[r²SCAN] La5Ni2Ag (space group I4/mcm): Vzz(Ni) = -4.46 ×10²¹ V/m², asymmetry parameter η of the Ni EFG tensor = 0.15, size of the Ni NMR quadrupolar coupling CQ = 17.5 MHz, highest-frequency Ni NQR line = 8.77 MHz, Vzz(Ag) = -1.69 ×10²¹ V/m², asymmetry parameter η of the Ag EFG tensor = 0.00
[r²SCAN] Al6GaMg (space group Amm2): Vzz(Mg) = 0.27 ×10²¹ V/m², asymmetry parameter η of the Mg EFG tensor = 0.62, size of the Mg NMR quadrupolar coupling CQ = 1.31 MHz, highest-frequency Mg NQR line = 0.369 MHz, Vzz(Ga) = 0.64 ×10²¹ V/m², asymmetry parameter η of the Ga EFG tensor = 0.52
[HSE] amorphous Zn20Sn20O60, O_i center (remark: this method missed its lab check; a learned potential made the glass; only 3 of 6 sites gave a value; often inside a band): site-to-site standard deviation of the vertical transition level (0 → +1) relative to the valence band maximum = 0.11 eV
[GGA-PBEsol] V2Mo4C3 (space group P31m): softest optical mode frequency at q = 0 (negative if unstable) = 191.8 cm⁻¹, basal-plane resistivity due to electron-phonon scattering at room temperature = 13.48 μΩ cm, e-ph resistivity at room temperature (I ∥ c) = 9.090 μΩ cm, EPC constant λ = 0.318, 300 K electron mean free path = 8.205 nm
[r²SCAN] ZnCu2SiSe3S (space group Cm), at a temperature of 600 K: a-axis lattice thermal conductivity = 2.4 W/(m K), κ_lat (b axis) = 2.5 W/(m K), lattice thermal conductivity along [001] = 2.4 W/(m K)
[r²SCAN] NpPa3K4O12 (space group Im-3m): average volume per atom = 16.3 Å³ per atom
[PET-OMAD-S (machine-learned potential)] Al2GaIn5N2P6 (space group Cm): compression modulus = 81 GPa
[r²SCAN] Cu2RuAl3Co2 (space group I4mm): E_f = -0.24 eV atom⁻¹
[HSE06+D3] H6O2ICl (space group R3m), under biaxial strain of -2% in the (0001) plane: softest optical mode frequency at q = 0 (negative if unstable) = 56.70 cm⁻¹
[HSE] VTiSc2O6 (space group R3): largest magnitude of the magnetisation integrated over one V-centred atomic sphere = 2.11 μ_B
[r²SCAN] In3Au2Pd3 (space group P63/mcm): unscreened Drude plasma energy = 5.31 eV, minimum unscreened ħω_p over polarizations = 5.13 eV, first (lowest) plasmon energy = 10.65 eV, plasmonic figure of merit −ε′/ε″ at 633 nm = 0.93, absorptance averaged over the solar spectrum in the opaque limit = 29 %, T_vis of a 10 nm film = 37 %
[r²SCAN] Sn4Si7C (space group Pm), under biaxial strain of +1% in the (010) plane: first-shell C bond distance (max.) = 1.930 Å, strain along the (010) plane normal = -0.622 %
[r2SCAN's bands fitted to HSE06's (with spin-orbit coupling)] TaCuAg2Te4 (space group P-42m), temperature: 600, bands: hse06, carriers: holes, doping: 19: HSE06 band gap of the underlying bands, including spin–orbit coupling = 1.70 eV
[r²SCAN] AuTaS3 (space group Pnma): energy above the ground-state hull = 84 meV atom⁻¹, cohesive energy = 4.74 eV atom⁻¹, density = 7.20 g/cc, ΔEf with SOC = -0.687 eV atom⁻¹
[r²SCAN] Ga2InLiF8 (space group P-3): average electron effective mass = 0.70 m0
[PET-OMat-S (machine-learned potential)] SnCa4N4 (space group P-1), at the lattice parameters of Ca4TiN4 (remark: without LO-TO splitting): highest phonon wavenumber at q = 0 (without LO–TO splitting) = 646 cm⁻¹
[r²SCAN] Sn2Ga3RuY3 (space group P-62m): Vzz(Y) = 2.29 ×10²¹ V/m², asymmetry parameter η of the Y EFG tensor = 0.24, Vzz(Ru) = 2.04 ×10²¹ V/m², asymmetry parameter η of the Ru EFG tensor = 0.00, size of the Ru NMR quadrupolar coupling CQ = 22.7 MHz, highest-frequency Ru NQR line = 6.82 MHz
[r²SCAN] GaMnRu2 (space group P4/mmm): imaginary dielectric function ε2 (interband only) at 3 eV = 21, imaginary dielectric function ε2 (interband only) at 5 eV = 9.2
[r²SCAN] GaZn4Pt5 (space group Pmmm): density = 15.21 g/cc, formation energy with respect to competing phases = 22 meV atom⁻¹, cohesive energy = 4.32 eV atom⁻¹, density of states at the Fermi level = 0.21 per eV per atom
[r²SCAN] RbEuSe2O8 (space group C2/m): average electron effective mass = 29.00 m0
[DD-RSH-CAM with spin-orbit coupling] Al8BeZn3O16 (space group P63mc): theoretical energy band gap = 8.32 eV
[WC] CuAgLa (space group C2/m), (001) surface plane, 11.5 Å slab: DOS near EF (about ±0.2 eV) = 0.708 states/eV per atom
[r²SCAN] Y3RuAl3Ge2 (space group P-62m) (remark: metallic, and in good metals electrons carry most of the heat): Pugh's ratio B/G = 1.36, compressional wave velocity = 5.89 km s⁻¹, transverse speed of sound = 3.59 km s⁻¹, mean acoustic wave velocity = 3.96 km s⁻¹, ΘD = 436 K, lower limit of lattice thermal conductivity = 0.99 W/(m K)
[an optimally tuned hybrid with spin-orbit coupling] LuZnGaO4 (space group R3m): theoretical energy band gap = 4.98 eV
[r2SCAN+rVV10] C24H20Br2O6 (space group P-1): average volume per atom = 9.8 Å³ per atom
[r²SCAN] Ir2RhB2 (space group P21/m): Vzz(Rh) = 1.35 ×10²¹ V/m²
[r²SCAN] NbAlPb2O6 (space group Fm-3m): net magnetization = 0.00 Bohr magnetons per atom
[r2SCAN+rVV10] Au2SbO3 (space group Pnn2): average volume per atom = 15.2 Å³ per atom
[GGA-PBEsol] NiCoRuW (space group Pmmm), under biaxial strain of +3% in the (001) plane (remark: without LO-TO splitting): highest phonon wavenumber at q = 0 (without LO–TO splitting) = 259 cm⁻¹
[HSE] CoLa8BaSi6O26 (space group P1): theoretical energy band gap = 5.13 eV
[r2SCAN+rVV10] Sc7Sb3Te6 (space group P-31m): net magnetization = 0.00 Bohr magnetons per atom
[r²SCAN] MoFeSb (space group F-43m): magnetic moment on the molybdenum atom = 0.66 μ_B, magnetic moment on the iron atom = 0.13 μ_B